DFT results

| formula | symmetry | method | lowest zone-center optical phonon frequency (negative if imaginary) [cm-1] | isotropically averaged linear thermal expansion coefficient (TEC) at 300 K [ppm/K] | mode-averaged Grüneisen parameter at T = 300 K | C_p at 300 K [J/(mol K)] | S(298.15 K) [J/(mol K)] |
|---|---|---|---|---|---|---|---|
| MgGa₃ | P4/mmm, #123 | DFT-PBEsol | 97.96 | 27.76 | 2.114 | 102.48 | 166.12 |